Simulation summary

Task: estimate the PET-MAD-S 1.6 (machine-learned potential) result for Cs3KI4 in Cmmm.
Answer: cell volume (16 atoms) 878.7 Å³

Q: What does DFT (r2SCAN) give for CuAc2Si2 in Cmcm, no. 63?
A: The volume of the conventional unit cell is 508.6 Å³ and the number of formula units Z is 4.

Q: What does DFT-PBEsol give for half-Heusler PbPtZr?
A: The unit cell volume (Z = 4) is 264.9 Å³ and the volume per atom is 22.08 Å³.

Task: estimate the r2SCANh result for Ti4Sr3BaO12 in I4mm, no. 107.
Answer: conventional cell volume 483.6 Å³ and number of atoms in the cell 40